Within r2SCAN+rVV10, the (1 0 0) facet of orthorhombic BaSe3Te [Pnma] (terminated by Te over 3 Se, from the bulk band edges) is found to have a surface electron affinity of 3.4 eV.

Within HSE06, the (0 1 0) facet of monoclinic As3Sr2Zn2 [C2/m] (terminated by As3Sr2Zn2 over As3Sr2Zn2, from the bulk band edges) is found to have a surface electron affinity of 2.8 eV.

The (11-20) surface of HgCdTe2 [P3m1] (ending in HgCdTe2 over HgCdTe2, from the bulk band edges) was studied in r2SCAN+rVV10, where its surface electron affinity equals 5.0 eV.

Within HSE06, the (0 0 1) facet of monoclinic BaO4Te [P21/c] (terminated by O over Ba, from the bulk band edges) is found to have a surface electron affinity of 2.2 eV.

Within PBEsol, the (0 1 0) facet of rhombohedral Hg2Se4TeZn3 [R3m] (film 8.4 angstroms in thickness) is found to have a surface electron affinity of 4.4 eV.

The (11-20) surface of CdZnSe2 [R3m] (8.3 Å film) was studied in PBEsol, where its surface electron affinity equals 4.2 eV.

The (11-20) surface of NaSm3SiS7 [P63] (ending in half a plane of Na2Si2S2 over 2 S, from the bulk band edges) was studied in r2SCAN (remark: 4f levels left out), where its surface electron affinity equals 3.5 eV.

A freestanding sheet of monoclinic AsSb3Se6 [P21/m] (2 layers thick) was studied in r2SCAN+D3(BJ), where its surface electron affinity equals 4.5 eV.

The (0 0 1) facet of monoclinic In2S2Se [C2/c] (film 6.0 angstroms in thickness) was studied in PBEsol, where its surface electron affinity equals 4.7 eV.

Within r2SCAN, the (110) surface of HgBeS2 [Pna21] (ending in HgS over HgS, from the bulk band edges) is found to have a surface electron affinity of 4.0 eV.

The (1 0 1) facet of orthorhombic SbScTe3 [Pnma] (terminated by Sb over a half-occupied layer of Te and Te, from the bulk band edges) was studied in HSE06, where its surface electron affinity equals 3.4 eV.

The (11-20) facet of trigonal B2GaP2Sb [P3m1] (film 9.0 angstroms in thickness) was studied in r2SCAN, where its surface electron affinity equals 4.5 eV.

Within r2SCAN+rVV10, the (1 1 0) facet of cubic ordered Mg0.25Hg0.75Te [P-43m] (terminated by MgHgTe2 over Hg2Te2, from the bulk band edges) is found to have a surface electron affinity of 4.9 eV.

Within r2SCAN, the (0 1 1) facet of orthorhombic AuLi3S2 [Ibam] (terminated by a half-occupied layer of Li over S, from the bulk band edges) is found to have a surface electron affinity of 2.8 eV.

Within TASK, a freestanding sheet of S5Se5Sn4Ti is found to have an electron affinity of 5.5 eV.

A freestanding sheet of monoclinic ordered Mg0.5Cd0.5I2 [P2/m] (1L nanosheet) was studied in TASK, where its surface electron affinity equals 3.3 eV.